1. cubic diamond (C), +2% biaxial strain in the (001) plane, other dimensions held: GLLB-SC electron effective mass m* 0.39 m_e [expt.: unstrained C (diamond, Fd-3m): electron mass 0.386 m_e (single crystal, conductivity, time-resolved cyclotron resonance)]
2. tetragonal BaK$_{4}$P$_{2}$Se (I4/mcm): r2SCAN+rVV10 electron effective mass m* 0.55 m_e
3. tetragonal InLiO$_{2}$ (I4$_{1}$/amd): WC electron effective mass m* 0.29 m_e
4. cubic ordered Mg$_{0.75}$Zn$_{0.25}$O (Pm$\bar{3}$m), -3% biaxial strain in the (001) plane: DFT-PBEsol electron effective mass m* 0.29 m_e
5. cristobalite-type BAsO4 (I-4): DFT-PBEsol electron effective mass m* 0.69 m_e
6. Li8PbO6 (R-3): DFT-PBEsol electron effective mass m* 0.66 m_e
7. H2S (P42nm): PBEsol+D3(BJ) electron effective mass m* 0.59 m_e
8. KNbSe2 (P63/mmc): DFT-r2SCAN electron effective mass m* 0.85 m_e
9. tetragonal AlGa$_{2}$P$_{2}$As (I$\bar{4}$m2): DFT-r2SCAN (remark: doubtful) electron effective mass m* 0.36 m_e
10. tetragonal ordered Mg$_{0.5}$Hg$_{0.5}$S (P$\bar{4}$m2), -1% uniaxial strain along [001]: DFT-PBEsol electron effective mass m* 0.14 m_e
11. GaP, +1% biaxial strain in the (001) plane, other dimensions held: DFT (LDA) (remark: doubtful) electron effective mass m* 0.33 m_e [expt.: GaP (F-43m): electron mass 0.25 m_e (n-type, cyclotron mass, B along [100], pulsed-field cyclotron resonance)]
12. cubic BiK$_{3}$ (Fm$\bar{3}$m): WC electron effective mass m* 0.05 m_e
13. rhombohedral ZnMnCa$_{2}$Sb$_{2}$F$_{2}$ (R3m): DFT-r2SCAN electron effective mass m* 1.18 m_e
14. trigonal AlSrGeH (P3m1): GLLB-SC electron effective mass m* 0.25 m_e
15. tetragonal ordered Ga$_{0.25}$Al$_{0.75}$N (I$\bar{4}$2m), -1.5% biaxial strain in the (100) plane: DFT-PBE (remark: doubtful) electron effective mass m* 0.39 m_e
16. ScYAlN3 (P3m1): r2SCAN+rVV10 electron effective mass m* 0.31 m_e